DFT results

Calculations on Fe5Pd6Au (space group Immm) with DFT (r2SCAN) yield an E_f of -0.12 eV/atom.
Calculations on Ag2BiGaTe4 (space group I-4) with DFT (LDA) yield an E_f of -0.07 eV/atom.
With r²SCAN+rVV10, we obtain for tetragonal VCsSe2 (space group I4_122) an E_f of -0.93 eV/atom.
Calculations on tetragonal In4PAs2Sb (space group P-4m2) with DFT (r2SCAN) yield an E_f of -0.32 eV/atom.
With revTPSS, we obtain for Sr2Rh2GeSi (space group P4mm) (remark: doubtful: it includes the strain energy of another functional's geometry) an E_f of -0.75 eV/atom.
Calculations on tetragonal Pd2YSi2 (space group I4/mmm) with DFT-PBEsol yield an E_f of -1.02 eV/atom.
With DFT (r2SCAN), we obtain for tetragonal AgKRb4Te2H2 (space group I4/mmm) an E_f of -0.68 eV/atom.
With DFT (r2SCAN), we obtain for monoclinic Sc5AsSe5 (space group C2/m) an E_f of -1.90 eV/atom.
With DFT-PBEsol, we obtain for Ti4Ni4Ge7 (space group I4/mmm) an E_f of -0.60 eV/atom.
With DFT-PBEsol, we obtain for orthorhombic Bi2CsF7 (space group Cmmm) an E_f of -2.53 eV/atom.
With hybrid DFT (HSE06), we obtain for Bi2ZnTiO6 (space group R3) an E_f of -1.80 eV/atom.
With DFT (r2SCAN), we obtain for cubic Ag3Ge5P6 (space group I-43m) an E_f of -0.05 eV/atom.
Calculations on orthorhombic Zn9Ca3Si2 (space group Immm) with DFT (r2SCAN) yield an E_f of -0.23 eV/atom.
With DFT (r2SCAN), we obtain for Ta8CuRuRh2 (space group I4/mmm) an E_f of -0.16 eV/atom.
With DFT (r2SCAN), we obtain for Bi2MnS4 (space group C2/m) an E_f of -0.62 eV/atom.
Calculations on tetragonal Co4FeMn3 (space group P4/mmm) with DFT (r2SCAN) yield an E_f of -0.18 eV/atom.